DFT results

Li3YMg4 (Im-3m, no. 229), (211) surface by r2SCAN meta-GGA → vacuum work function 3.25 eV